{"formula": "monoclinic AcSiSe3", "sg": "P21/c, No. 14", "xc": "r2SCAN+rVV10", "unit-cell volume (20 atoms) [Å³]": 551.4, "volume per atom [Å³]": 27.57}
{"formula": "TlBiTe2", "sg": "R-3m", "xc": "r2SCAN+rVV10", "unit-cell volume (hexagonal axes) [Å³]": 418.1, "number of formula units Z": 3}
{"formula": "rhombohedral YNiZn4", "sg": "R3m, No. 160", "xc": "SevenNet-l3i5 (machine-learned potential)", "unit-cell volume (hexagonal axes, 18 atoms) [Å³]": 292.6}
{"formula": "tetragonal CaFe2PAs", "sg": "I4mm, No. 107", "xc": "MACE-MPA-0 (machine-learned potential)", "unit-cell volume (10 atoms) [Å³]": 153.7}
{"formula": "orthorhombic Rh5Sn2Ge", "sg": "Pbam, No. 55", "xc": "DFT-r2SCAN", "unit-cell volume [Å³]": 244.8, "number of atoms in the cell": 16}
{"formula": "La2O3", "sg": "Pnma", "xc": "MACE-MPA-0 (machine-learned potential)", "unit-cell volume (Z = 4) [Å³]": 320.3}
{"formula": "hexagonal TiNiZn", "sg": "P-62m, No. 189", "xc": "DFT-r2SCAN", "unit-cell volume (Z = 3) [Å³]": 120.2, "volume per atom [Å³]": 13.36}
{"formula": "orthorhombic Pt5Ni", "sg": "Cmmm, No. 65", "xc": "MEAM (force field)", "unit-cell volume [Å³]": 173.0, "number of formula units Z": 2}